Computed values

According to r2SCAN+rVV10 with HSE06 band edges, P63/mmc BaAgP(0001) on Fm-3m BaF2(111) has a valence offset (film less substrate) of 7.69 eV and a conduction offset (film less substrate) of -0.414 eV. According to r2SCAN meta-GGA, Cd4Al6PoO12 [I-43m] has a field gradient Vzz (Cd) of 0.78 ×10²¹ V/m², a field gradient's asymmetry (Cd) of 0.00, a field gradient Vzz (Al) of 0.61 ×10²¹ V/m², a field gradient's asymmetry (Al) of 0.00, a quadrupole coupling size (Al) of 2.16 MHz and a highest NQR line (Al) of 0.647 MHz.